According to PBEsol, PdNbHf (P4/nmm) has a unit cell volume of 105.8 Å³ and a number of atoms in the cell of 6.
At the r2SCAN level, CuIr2Hf3 (P2/m) shows a unit cell volume of 102.5 Å³ and a number of atoms in the cell of 6.
At the MACE-MPA-0+D3(BJ) (machine-learned potential) level, Al2O3 (R3m) shows a unit cell volume (hexagonal axes) of 137.1 Å³ and a number of atoms in the cell of 15.
According to PBE, RuIr (P-6m2) has a unit cell volume (Z = 1) of 28.20 Å³.
At the rSCAN level, PdHfBa2O6 (Fm-3m) shows a unit cell volume (40 atoms) of 541.1 Å³.
At the PBEsol level, Ni3CoSi2 (Pmc21) shows a unit cell volume (Z = 2) of 127.2 Å³.
According to PBE+U, Co2NaK3F8 (P-3m1) has a unit cell volume (14 atoms) of 244.4 Å³.
At the LDA level, NbWS2Se2 (R3m) shows a unit cell volume (hexagonal axes, 18 atoms) of 335.7 Å³.